Calculated properties

When GaIn₂PdPt₂Zr₃ (Amm2) is calculated with r2SCAN meta-GGA, the E_hull is 1 meV/atom, the atomization energy per atom is 5.37 eV atom⁻¹, the Fermi-level density of states is 0.26 per eV per atom, the unenhanced Sommerfeld coefficient γ is 5.49 mJ/(mol K²), the ρ_calc is 10.47 g cm⁻³ and the ΔH_f (incl. SOC) is -0.903 eV atom⁻¹. When CuHNi (P4/mmm) is calculated with r2SCAN meta-GGA, the E_hull is 8 meV/atom, the atomization energy per atom is 3.63 eV atom⁻¹, the Fermi-level density of states is 0.23 per eV per atom, the unenhanced Sommerfeld coefficient γ is 1.59 mJ/(mol K²) and the ρ_calc is 8.51 g cm⁻³. When amorphous Hf79Ti12Zr9 oxide is calculated with r2SCAN+rVV10 (remark: a learned potential made the glass), the vibrational entropy at 300 K is 2.38 k_B per atom and the zero-point energy (ZPE) is 68.3 meV/atom. We ran r2SCAN+rVV10 on hafnium aluminum oxynitride glass (Al/(Hf+Al) = 0.43, N/(N+O) = 0.22) (remark: a learned potential made the glass) and found that its vibrational entropy at 300 K is 2.12 k_B per atom and its zero-point energy (ZPE) is 76.9 meV/atom.